Bi1 Br6 Cs2 In1 (P21/c) | r2SCAN+rVV10 shifted to the HSE06 gap | index of refraction for a-polarized light (589 nm) 2.57 | real part of the refractive index for E ∥ b at 589 nm 2.70 | RI (λ = 589 nm, ⊥ ab plane) 2.88